| Formula | Symmetry | Method | Result |
|---|---|---|---|
| body-centered cubic Ir | - | MEAM (force field) | unit-cell volume (2 atoms) 29.85 Å³ |
| Ca$_2$MnGe$_2$ | P4/mbm | DFT (PBE) | conventional cell volume 221.4 Å³; number of formula units Z 2 |
| VFePt$_2$ | Pmmn | SevenNet-l3i5 (machine-learned potential) | unit-cell volume 112.7 Å³; number of formula units Z 2; volume per atom 14.09 Å³ |
| Ce$_5$Am$_3$N$_8$ | R-3m | r2SCAN meta-GGA | unit-cell volume (hexagonal axes) 772.8 Å³; number of formula units Z 3; volume per atom 16.10 Å³ |
| Sr$_2$AlSbO$_5$ | I4/mmm | r2SCAN meta-GGA | unit-cell volume (Z = 4) 565.9 Å³; volume per atom 15.72 Å³ |
| CoPtNi | P-6m2 | EAM (force field) | conventional cell volume 35.49 Å³; number of atoms in the cell 3 |
| Ba2SBr2 | R-3m | r2SCAN+rVV10 | volume of the unit cell (hexagonal axes) 563.2 Å³; number of formula units Z 3 |
| wurtzstannite Cu$_2$FeSnS$_4$ | - | r2SCAN meta-GGA | cell volume (16 atoms) 316.3 Å³; volume per atom 19.77 Å³ |
| Sc2ZrZn | P4/mmm | DFT (PBEsol) | cell volume (Z = 1) 81.29 Å³ |
| TeSO$_4$ | C2/c | SevenNet-l3i5+D3(BJ) (machine-learned potential) | unit-cell volume (Z = 4) 469.2 Å³ |
| SrY$_4$Se$_5$ | R-3m | PET-OMAD-S (machine-learned potential) | unit cell volume (hexagonal axes) 721.9 Å³; number of formula units Z 3 |
| TaNi$_6$Al | P4/mmm | r2SCAN meta-GGA | cell volume V (Z = 1) 91.66 Å³ |
| Be3Fe2Si6O18 | P6/mcc | r2SCAN+U | conventional cell volume (58 atoms) 705.9 Å³ |
| HfZrMo$_2$N$_4$ | Pmm2 | SevenNet-0 (machine-learned potential) | cell volume V 88.78 Å³; number of formula units Z 1; volume per atom 11.10 Å³ |
| YGaAl | P-6m2 | r2SCAN meta-GGA | unit cell volume 64.17 Å³; number of atoms in the cell 3 |
| ordered Ga$_{0.75}$Al$_{0.25}$P$_{0.75}$Sb$_{0.25}$ | Pmm2 | GFN1-xTB (tight binding) | cell volume 187.1 Å³; number of atoms in the cell 8 |
| RbAgH2I4 | I222 | DFT (PBEsol) | unit cell volume 528.0 Å³; number of formula units Z 2 |
| BaSiSb2 | P3m1 | DFT (PBEsol) | unit cell volume 135.9 Å³; number of atoms in the cell 4; volume per atom 33.99 Å³ |
| In3GaP3Sb | Pm | DFT-LDA | unit cell volume (8 atoms) 204.9 Å³; volume per atom 25.62 Å³ |
| NbCu$_3$ | Fm-3m | TM | unit-cell volume (16 atoms) 208.0 Å³ |
| WIr | P4/mmm | r2SCAN meta-GGA | volume of the unit cell 29.77 Å³; number of atoms in the cell 2 |
| HfTa$_2$V$_3$C$_3$ | P3m1 | DFT (PBEsol) | unit cell volume (9 atoms) 112.2 Å³; volume per atom 12.47 Å³ |
| BaIn$_2$SnO$_6$ | R-3 | r2SCAN meta-GGA | unit cell volume (hexagonal axes, Z = 3) 506.0 Å³; volume per atom 16.87 Å³ |
| LiB | P6$_3$/mmc | r2SCAN meta-GGA | volume of the unit cell 43.44 Å³; number of atoms in the cell 4 |
| InAl$_3$BP$_5$ | R3m | r2SCAN meta-GGA | volume of the unit cell (hexagonal axes) 594.8 Å³; number of formula units Z 3 |
| nine-layer rhombohedral BaRuO$_3$ | - | BEEF-vdW | volume of the unit cell (hexagonal axes) 646.2 Å³; number of formula units Z 9 |
| SrAl$_4$O$_7$ | C2/c | r2SCAN meta-GGA | unit-cell volume (Z = 4) 628.3 Å³ |
| Ho$_2$CuO$_4$ | I4/mmm | r2SCAN meta-GGA | volume of the conventional unit cell (Z = 2) 168.3 Å³ |
| NbNiSi | P-62m | r2SCAN+rVV10+SOC | cell volume V (9 atoms) 120.3 Å³ |
| KBiO$_3$ | P-3c1 | HSE06 hybrid DFT | volume of the unit cell (40 atoms) 686.0 Å³ |
| V$_2$WFe | Fm-3m | BLYP | unit cell volume (Z = 4) 219.6 Å³ |
| BaSrAuP | F-43m | HSE06 hybrid DFT | cell volume 459.6 Å³; number of formula units Z 4 |